DFT results

We ran DFT-r2SCAN on Ag16Cu8SbO4(PO4)7 in P1 and found that its unit cell volume (64 atoms) is 829.4 Å³.
When HfFeRhAl in F-43m is calculated with DFT (LDA), the unit cell volume (16 atoms) is 220.1 Å³.
When TiCo6Pb3Si3 in P3m1 is calculated with DFT-PBE, the volume of the conventional unit cell (13 atoms) is 191.8 Å³.
We ran PET-OMAD-S+D3(BJ) (machine-learned potential) on indium monosulfide in P63/mmc and found that its unit-cell volume is 197.6 Å³, its number of formula units Z is 4 and its volume per atom is 24.70 Å³.
When HfGeTe in P4/nmm is calculated with MACE-MPA-0 (machine-learned potential), the cell volume is 126.5 Å³ and the number of formula units Z is 2.
When CrRh2Pt in P4/mmm is calculated with DFT-r2SCAN, the unit cell volume (4 atoms) is 55.96 Å³.
When NbWMoC3 in Amm2 is calculated with PET-MAD-S 1.6 (machine-learned potential), the volume of the unit cell is 130.4 Å³, the number of atoms in the cell is 12 and the volume per atom is 10.87 Å³.
When Cd3GeS3Te in Amm2 is calculated with DFT-r2SCAN, the cell volume V (Z = 2) is 421.8 Å³.
We ran rev-vdW-DF2 on Pd2PtNiS8 in C2/m and found that its volume of the unit cell is 454.8 Å³ and its number of atoms in the cell is 24.
We ran DFT-PBE on rock-salt scandium arsenide and found that its volume of the unit cell (Z = 4) is 165.6 Å³ and its volume per atom is 20.70 Å³.
We ran DFT (LDA) on Sr2AuN in Cmcm and found that its volume of the conventional unit cell is 350.4 Å³ and its number of formula units Z is 4.
When B2NP in P-6m2 is calculated with PET-MAD-S 1.6+D3(BJ) (machine-learned potential), the unit-cell volume is 51.60 Å³, the number of atoms in the cell is 4 and the volume per atom is 12.90 Å³.
We ran HISS+SOC on Mg2Cu2BiSb in P-4m2 and found that its conventional cell volume is 247.8 Å³ and its number of formula units Z is 2.
When skutterudite iridium triantimonide is calculated with vdW-DF-cx, the unit cell volume (32 atoms) is 804.8 Å³.
We ran DFT-PBE on Hf3TiO8 in Amm2 and found that its cell volume is 267.1 Å³ and its number of formula units Z is 2.
When Hf3WAl2C2 in P3m1 is calculated with PET-MAD-S 1.6 (machine-learned potential), the cell volume V is 123.5 Å³ and the number of formula units Z is 1.
We ran DFT-PBEsol on MoVP in P-62m and found that its cell volume is 116.4 Å³, its number of atoms in the cell is 9 and its volume per atom is 12.93 Å³.
When Cd4TeS3 in P-43m is calculated with DFT-PBEsol, the volume of the conventional unit cell (8 atoms) is 215.8 Å³.
When SrInGaO4 in Pnma is calculated with DFT-r2SCAN, the unit cell volume (Z = 4) is 419.4 Å³ and the volume per atom is 14.98 Å³.
When Ga4B3Sb7 in R3 is calculated with MACE-MPA-0 (machine-learned potential), the volume of the unit cell (hexagonal axes, Z = 3) is 1019 Å³.
We ran DFT-r2SCAN on La2Ta2O7Cl2 in C2/m and found that its conventional cell volume is 393.6 Å³ and its number of atoms in the cell is 26.
When Nb2Mo3 in P4/mmm is calculated with DFT-PBEsol, the cell volume V is 161.2 Å³ and the number of formula units Z is 2.
We ran DFT-r2SCAN on Rb2AlH5 in P4/mmm and found that its unit cell volume is 138.8 Å³, its number of formula units Z is 1 and its volume per atom is 17.35 Å³.
When lead tetrafluoride in P4/nbm is calculated with r2SCAN+rVV10, the conventional cell volume is 128.2 Å³ and the number of formula units Z is 2.